## Al1 C1 Fe2 Y1 (Cmcm, orthorhombic)
r2SCAN results
B_0: 122 GPa

## Er1 Sn6 V6 (P6/mmm, hexagonal)
r2SCAN results
B_0: 130 GPa

## Al3 Mg2 Rh1 (R-3m, rhombohedral)
r2SCAN results
B_0: 101 GPa

## ZnSiO3 (Pnma)
rigid-ion Morse (force field) results
B_0: 243 GPa
experiment: ZnSiO3 (ilmenite): bulk modulus 216 GPa (K' assumed 4, static compression XRD)

## Al2 Ca1 S4 (I422, tetragonal)
PBEsol results
B_0: 44 GPa

## CrPd6Pt2 (P-1)
r2SCAN results
B_0: 195 GPa

## B1 Fe1 Mn1 (Cmcm, orthorhombic)
r2SCAN results
B_0: 200 GPa

## HoZn3 (Pnma)
r2SCAN results
B_0: 84 GPa